Simulation summary

According to DFT (r2SCAN), Ca2AuAs [Fm-3m] has an electron–LO-phonon coupling constant αe of 0.218, a polaron binding energy E_pol (electron) of 4.8 meV, a polaron mass for electrons of 0.17 m_e, a Fröhlich α (holes) of 0.142, a binding energy E_pol of a hole polaron of 3.1 meV and a polaron mass for holes of 0.10 m_e.

At the DFT (r2SCAN) level, Ba2 N2 O11 Ti6 [Cm] shows an electron–LO-phonon coupling constant αe of 4.07, a polaron binding energy E_pol (electron) of 328 meV, a Fröhlich α (holes) of 4.11, a binding energy E_pol of a hole polaron of 326 meV and an average LO phonon energy of 77 meV.